First-principles data

triclinic Cs4TcSiS6 [P1, #1] by r2SCAN+rVV10 => mean electron effective mass 10.00 m_e
monoclinic Sn3Se2S2 [C2/m, #12] by r2SCAN+rVV10 => field gradient Vzz (Se) 12.5 ×10²¹ V/m², field gradient's asymmetry (Se) 0.14, field gradient Vzz (S) -4.73 ×10²¹ V/m², field gradient's asymmetry (S) 0.78, quadrupole coupling size (S) 7.93 MHz, highest NQR line (S) 4.35 MHz
Na3WH8 [I-42m] by r2SCAN => electron density of states mass 7.4 m_e, effective density of conduction states at 300 K 5e+20 per cm³, distance to the next conduction band of its spin 1.93 eV, hole mass 11 m_e, hole density of states mass 8.8 m_e, effective density of valence states at 300 K 6.6e+20 per cm³
monoclinic ThI2Cl2 [C2/m, #12] by r2SCAN+rVV10 => energy above hull 29 meV/atom, cohesive energy 4.35 eV/atom, density 4.89 g/cm³, formation energy with spin-orbit coupling -1.962 eV/atom
monoclinic AlV3O9 [C2/c, #15], silicon incorporated on the vanadium sublattice, 4e (0, 0.49, 0.25) by r2SCAN with HSE06 band edges (remark: further charges may be stable) => unpaired electrons (charge 0) 1, unpaired electrons (charge -1) 0.00
Ca2Pd3Ge [R-3m] by r2SCAN => plasma energy 4.2 eV, root mean square Fermi speed 0.68 ×10⁶ m/s, coupling weighted logarithmic mean phonon energy 13 meV, coupling weighted root mean square phonon energy 16 meV, lambda times mean square phonon energy 48 meV², phonon energy below which half of lambda lies 14 meV
BaPdCr2O8 [P-3] by r2SCAN and HSE06 => electronic permittivity 4.51, ionic permittivity 4.99, refractive index 2.12, birefringence 0.183, reflectance below the gap 0.130, electronic polarisability 23.0 Å³ per formula unit
rhombohedral Cd4TeSe3 [R3m, #160], fluorine incorporated on the selenium sublattice, under growth conditions most conducive to the defect, on the 3a site at (0, 0, 0.06) by r2SCAN+rVV10 with HSE06 band edges (remark: further charges may be stable) => formation energy with Fermi level at valence band top (charge +1) 0.62 eV, formation energy with Fermi level at valence band top (charge -1) 2.38 eV
hexagonal Mn2V3O8 [P6_3, #173] by HSE06 => calculated band gap 2.34 eV
tetragonal PtAu2Al [I4/mcm, #140] by r2SCAN => formation energy -0.36 eV/atom
tetragonal MgCdSn2P4 [I-4, #82], (001) facet, a half-occupied layer of P termination above MgSn, from the bulk band edges by HSE06 => surface ionization energy 5.79 eV
Th2Pd [I4/mcm] by r2SCAN => states at the Fermi level per eV per atom of its element (Th 6d) 0.90, states at the Fermi level per eV per atom of its element (Th 5f) 0.30, states at the Fermi level per eV per atom of its element (Pd 4d) 0.16